Task: estimate the DFT (PBE) result for SnS (space group Pnma).
Answer: unit cell volume (8 atoms) 207.7 Å³ and volume per atom 25.96 Å³

Q: What does r2SCAN+rVV10 give for Ag2Cl3 (space group #15)?
A: The unit cell volume is 447.2 Å³, the number of formula units Z is 4 and the volume per atom is 22.36 Å³.

Q: What does r2SCAN meta-GGA give for MoZn (space group #227)?
A: The unit cell volume is 1392 Å³ and the number of formula units Z is 48.

Task: estimate the PET-OMat-S (machine-learned potential) result for Mg4Pt2Ag (space group #166).
Answer: unit cell volume (hexagonal axes, 21 atoms) 388.5 Å³